DFT results

Task: estimate the PBE result for C15 TaCo2 (Fd-3m, No. 227).
Answer: spin moment of Co 0.37 μB

Q: What does r2SCAN+D3 give for CoPt3 (Pm-3m)?
A: The spin moment of Co is 2.28 μB and the spin moment of Pt is 0.30 μB.
Experimentally, it has an ordered moment of 1.64 μB (Cu3Au type, for Co, atomically ordered) and an ordered moment of 0.26 μB (L1_2 ordered, for Pt, bulk, chemically ordered, polarized neutron scattering).